Computed values

Calculations on Cu<sub>2</sub>AuIn (Pmmn) with DFT-r2SCAN yield a C<sub>abs</sub>/V of a small sphere in water (400–700 nm) of 22 μm²/μm³ and a C<sub>abs</sub>/V of a small sphere in water (700–1350 nm) of 1.7 μm²/μm³.
With DFT-PBEsol, we obtain for VMoCu<sub>10</sub> (C2/m) (remark: doubtful) a reflectivity at 589 nm of 57.19 %, a RI at 589 nm of 4.201, a k (589 nm) of 3.493, a RI at 193 nm of 1.290 and a k (193 nm) of 2.113.
Calculations on Ca<sub>2</sub>Pt<sub>4</sub>Ge<sub>3</sub>Bi (P-4m2) with DFT-r2SCAN yield an average volume per atom of 20.3 Å^3/atom.
With r²SCAN+rVV10, we obtain for CrGeOS (Amm2) a shear modulus of elasticity of 17.1 GPa, a Young's modulus E of 45.9 GPa, a Poisson's coefficient ν of 0.34, a ρ<sub>calc</sub> of 4.45 g/cm3, a hydrostatic bulk modulus of 43.5 GPa and a universal anisotropic index of 40.
With r²SCAN + spin-orbit coupling, we obtain for Fe3Ir (P4/mmm) a magnetic polarization J (spin only) of 2.18 T.
With HSE06+BSE, we obtain for wolframite-type gallium tantalate (+1% (010) biaxial strain) (remark: doubtful: the k-points may have missed a band edge, or a crossing of bands) a binding energy E<sub>b</sub> of the lowest-energy direct exciton of 0.579 eV.
With r²SCAN, with independent particles, we obtain for WFe<sub>2</sub>B<sub>2</sub> (Cmmm) a film k at 193 nm of 2.41, a real part of the film's complex refractive index at 193 nm of 1.84 and a thickness giving an optical density (OD) of 3 at a wavelength of 193 nm of 44 nm.
Calculations on CuFeCrO<sub>4</sub> (P4<sub>1</sub>22) with r²SCAN+U yield an elastic constant C<sub>11</sub> of 316 GPa, an elastic constant C<sub>12</sub> of 143 GPa, an elastic constant C<sub>13</sub> of 139 GPa, an elastic constant C<sub>33</sub> of 187 GPa, an elastic constant C<sub>44</sub> of 84.7 GPa and an elastic constant C<sub>66</sub> of 79.3 GPa.
With r²SCAN+U, we obtain for SrCaCrF7 (Pnma) an energy above hull (E<sub>hull</sub>) of 1 meV per atom and a ρ<sub>calc</sub> of 3.64 g/cm3.
Calculations on CoMn3O8 (R-3m) with r²SCAN+U shifted to the HSE06 gap yield a computed energy difference ΔE (absorption onset minus band gap) of 0.05 eV, a photon energy at which the direct absorption coefficient reaches 10 μm⁻¹ of 3.04 eV, a direct contribution to the absorption coefficient at 589 nm of 0.00 per μm and a η<sub>max</sub> of an ideal 0.5 μm thick solar cell (direct transitions only) of 8.4 %.
Calculations on TaNbSi (Fmmm) with r²SCAN+SOC yield a formation energy from the elements of -0.63 eV/atom.
Calculations on Ca2BiNiO6 (P21/m) with r²SCAN+U yield a V<sub>zz</sub>(Ni) of 4.00 ×10²¹ V/m², an EFG asymmetry parameter η at the Ni site of 0.08, a magnitude of e²qQ/h at the Ni site of 15.7 MHz, a maximum nickel nuclear quadrupole resonance (NQR) frequency of 7.84 MHz, a V<sub>zz</sub>(Bi) of -21.6 ×10²¹ V/m² and an EFG asymmetry parameter η at the Bi site of 0.61.